* Zr3MoAl8 (No. 160): DFT (r2SCAN) interband ε2 (3 eV) 19, interband ε2 (5 eV) 12
* MgPtAl3 (Pnma): DFT (r2SCAN) interband ε2 (3 eV) 13, interband ε2 (5 eV) 5.2